Computed values

formula	space group	theory	result
Sr2IrPtAl4	Amm2, no. 38	DFT-r2SCAN	cell volume (Z = 2) 356.8 Å³; volume per atom 22.30 Å³
ZrTe5	Cmcm, no. 63	optB86b-vdW	conventional cell volume 802.8 Å³; number of atoms in the cell 24
VCoSi	Pnma, no. 62	PET-OMAD-S (machine-learned potential)	volume of the conventional unit cell (12 atoms) 139.9 Å³
Tl2Hg3Se4	C2/c, no. 15	HSE06+D3	unit cell volume 955.1 Å³; number of atoms in the cell 36
CsRbTiBr3I3	C2, no. 5	DFT-PBEsol	volume of the conventional unit cell 657.5 Å³; number of atoms in the cell 18; volume per atom 36.53 Å³
MoCo3Si2Ge2	P1, no. 1	DFT-r2SCAN	unit cell volume (Z = 1) 99.92 Å³
Pb4CdS2Se3	R-3m, no. 166	PET-OMat-S (machine-learned potential)	unit cell volume (hexagonal axes, Z = 3) 825.2 Å³
K2Sn2S3	I213, no. 199	r2SCAN+rVV10	conventional cell volume 875.0 Å³; number of formula units Z 4
TiCr2Pt9	P4/mmm, no. 123	MACE-MPA-0 (machine-learned potential)	cell volume (12 atoms) 182.7 Å³
CuPt-ordered InGaP2	R3m	MACE-MPA-0 (machine-learned potential)	volume of the unit cell (hexagonal axes) 286.6 Å³; number of atoms in the cell 12
TaW2Mo5	I4/mmm, no. 139	EAM (force field)	volume of the conventional unit cell 256.0 Å³; number of formula units Z 2
In2AlAs3	P3m1, no. 156	r2SCAN+rVV10	unit cell volume (Z = 1) 157.4 Å³
Cs2PbZnCl6	Fm-3m, no. 225	r2SCAN+rVV10	volume of the conventional unit cell 1174 Å³; number of formula units Z 4; volume per atom 29.36 Å³
Ag4Zn4Al3GaTe12	P1	DFT-PBEsol	cell volume 702.2 Å³; number of formula units Z 1; volume per atom 29.26 Å³
NbRu2Mg	Fm-3m	PET-OMat-S (machine-learned potential)	volume of the unit cell 247.2 Å³; number of formula units Z 4; volume per atom 15.45 Å³
Co12Cu3Pd	P-6m2	DFT-r2SCAN	conventional cell volume (16 atoms) 179.0 Å³
WMo3N4	Cmm2	OFR2	unit cell volume 161.3 Å³; number of atoms in the cell 16
anatase HfO2	-	optB88-vdW	volume of the unit cell 170.3 Å³; number of atoms in the cell 12
Ni2FeGa	P4/mmm	DFT-r2SCAN	volume of the conventional unit cell 46.60 Å³; number of formula units Z 1
WCrO6	P4/mmm, no. 123	DFT-PBEsol	unit-cell volume 101.6 Å³; number of atoms in the cell 8
Ca2CPNIBr	Pm, no. 6	MACE-MPA-0 (machine-learned potential)	cell volume (14 atoms) 376.7 Å³; volume per atom 26.91 Å³
LiInO2	R3m, no. 160	TM	unit-cell volume (hexagonal axes) 137.6 Å³; number of atoms in the cell 12
RbTlAu2I4	I222, no. 23	PET-MAD-S 1.6 (machine-learned potential)	cell volume 639.7 Å³; number of atoms in the cell 16
Sr4ZnO5	I4/m, no. 87	B1WC	unit cell volume 306.0 Å³; number of formula units Z 2